Calculated properties

We ran r2SCAN meta-GGA on LiTb<sub>2</sub>CdPb<sub>2</sub> (#156) and found that its unit cell volume (6 atoms) is 150.7 Å³.
When Ba<sub>2</sub>BiI (#166) is calculated with r²SCAN+rVV10, the cell volume (hexagonal axes) is 553.0 Å³ and the number of formula units Z is 3.
We ran r2SCAN meta-GGA on Ti<sub>4</sub>WIr<sub>3</sub> (#123) and found that its conventional cell volume (8 atoms) is 120.8 Å³ and its volume per atom is 15.10 Å³.
We ran r²SCAN+rVV10 on MgAlSbSe (#29) and found that its cell volume (Z = 4) is 443.2 Å³.
We ran HSE06 hybrid DFT on Cu<sub>2</sub>InGaTe<sub>4</sub> (#82) and found that its volume of the unit cell is 465.6 Å³ and its number of formula units Z is 2.
We ran PET-MAD-S 1.6 (machine-learned potential) on Ti<sub>5</sub>C<sub>3</sub>Si<sub>2</sub> (#12) and found that its cell volume (Z = 2) is 248.3 Å³.
We ran r²SCAN+rVV10 on Co<sub>2</sub>Pt<sub>3</sub>Cu (#123) and found that its unit cell volume (6 atoms) is 79.31 Å³.
We ran RPBE+U on tetragonal BaTiO3 (P4mm) and found that its unit-cell volume (5 atoms) is 70.08 Å³ and its volume per atom is 14.02 Å³.
We ran r²SCAN+D4 on HfI<sub>3</sub> (#193) and found that its unit cell volume is 307.7 Å³ and its number of atoms in the cell is 8.
We ran DFT-LDA on HfNbRu2N4 (P3m1) and found that its unit cell volume (8 atoms) is 94.15 Å³.
When Ti4O5 (I4/m) is calculated with DFT (PBE), the unit cell volume is 183.5 Å³ and the number of formula units Z is 2.
When Ca2HfTaN4 (P2/m) is calculated with DFT (PBEsol), the cell volume (8 atoms) is 97.78 Å³.
We ran HSE06 hybrid DFT on Cs<sub>2</sub>AgBr<sub>7</sub> (#139) and found that its unit cell volume is 775.6 Å³ and its number of formula units Z is 2.
When Pt<sub>4</sub>GeSi (#123) is calculated with r²SCAN+SOC, the conventional cell volume is 96.17 Å³ and the number of formula units Z is 1.
When ordered Mo<sub>3</sub>Sb<sub>0.5</sub>As<sub>0.5</sub> (#200) is calculated with SG4, the volume of the unit cell is 124.2 Å³ and the number of atoms in the cell is 8.
We ran r2SCAN meta-GGA on MnCo4Al5 (P4/mmm) and found that its unit cell volume is 117.5 Å³ and its number of formula units Z is 1.
When InSb-IV (Cmcm) is calculated with PET-OMat-S (machine-learned potential), the cell volume V is 706.5 Å³ and the number of atoms in the cell is 24.
When InAlO<sub>3</sub> (#155) is calculated with optB88-vdW, the volume of the unit cell (hexagonal axes, 30 atoms) is 331.0 Å³.
We ran r²SCAN+rVV10 on Y<sub>4</sub>NO<sub>3</sub> (#221) and found that its volume of the unit cell (8 atoms) is 111.0 Å³ and its volume per atom is 13.88 Å³.
When LaTlSeTe (#160) is calculated with HSE06 hybrid DFT, the unit-cell volume (hexagonal axes, 12 atoms) is 424.0 Å³.
When LiAgNp<sub>2</sub>O<sub>2</sub>Te<sub>2</sub> (#115) is calculated with r2SCAN meta-GGA, the volume of the conventional unit cell is 167.8 Å³ and the number of formula units Z is 1.
When Ta<sub>4</sub>Mo (#166) is calculated with EAM (force field), the unit cell volume (hexagonal axes) is 262.1 Å³ and the number of atoms in the cell is 15.
We ran vdW-DF2 on Nb<sub>2</sub>Co<sub>2</sub>GaBi (#122) and found that its conventional cell volume is 446.7 Å³ and its number of atoms in the cell is 24.
When NaSiH (P21/m) is calculated with OFR2, the cell volume (Z = 2) is 97.49 Å³ and the volume per atom is 16.25 Å³.